DFT results

compound; space group; system; functional; density [g/cm³]; mean distance to the nearest neighbour [Å]; lattice constant a [Å]; lattice constant c [Å]; mean distance from Bi to its 3 nearest neighbours [Å]; mean distance from As to its 3 nearest neighbours [Å]
Ba2Cu2BiAs; P-6m2; 1 + 1 superlattice; r²SCAN; 6.760; 2.897; 4.543; 9.422; 2.623; 2.623